DFT results

When C on O's site next to S on O's site in beta-Ga2O3 (space group C2/m) is calculated with HSE06 (remark: C_O–S_O(+6) may not be converged; the host may rearrange around C_O–S_O(+6); C_O(+5) may not be converged; S_O(+4) may not be converged; the host may rearrange around S_O(+4)), the binding energy (positive if they attract) (Fermi level at the host's own trapped hole's level) is -3.22 eV. We ran HSE06 on Vac_O-F_O in baddeleyite-type hafnium dioxide and found that its binding energy (positive if they attract) (F_O(+1) + v_O(+2) → F_O–v_O(+3)) is -0.38 eV, its binding energy (positive if they attract) (F_O(+1) + v_O(+1) → F_O–v_O(+2)) is -0.24 eV, its binding energy (positive if they attract) (F_O(+1) + v_O(0) → F_O–v_O(+1)) is 0.02 eV, its binding energy (positive if they attract) (F_O(+1) + v_O(-1) → F_O–v_O(0)) is 0.34 eV, its binding energy (positive if they attract) (F_O(0) + v_O(-1) → F_O–v_O(-1)) is 0.49 eV and its binding energy (positive if they attract) (F_O(0) + v_O(-2) → F_O–v_O(-2)) is 0.54 eV. We ran HSE06 on Mg_Al-Ga_Al in theta-aluminium oxide and found that its binding energy (positive if they attract) (Ga_Al(0) + Mg_Al(+1) → Ga_Al–Mg_Al(+1)) is -0.01 eV, its binding energy (positive if they attract) (Ga_Al(0) + Mg_Al(0) → Ga_Al–Mg_Al(0)) is -0.01 eV and its binding energy (positive if they attract) (Ga_Al(0) + Mg_Al(-1) → Ga_Al–Mg_Al(-1)) is -0.01 eV.